First-principles data

r²SCAN predicts that monoclinic ordered Ba0.25Sr0.25Ca0.5AuZn (space group C2/m) has a volume of 24 Å³ per atom.
GGA-PBEsol gives V3WC4 (space group P4/mmm) a volume of 9 Å³ per atom.
PET-OMat-S (machine-learned potential) predicts that monoclinic Ag7In3 (space group C2/m) has a volume of 19 Å³ per atom.
r2SCAN+U gives K2BiPuO6 (space group Fm-3m) a volume of 16 Å³ per atom.
r²SCAN predicts that monoclinic Cs2Ca2NpO6 (space group C2/m) has a volume of 20 Å³ per atom.
r2SCAN+U gives SrCd2MnF8 (space group I-4) a volume of 14 Å³ per atom.
r²SCAN gives monoclinic Os2Ga5Si (space group C2/m) (spin polarisation off) a volume of 18 Å³ per atom.
r2SCAN+rVV10 predicts that K2BaSbF (space group P4/mmm) has a volume of 30 Å³ per atom.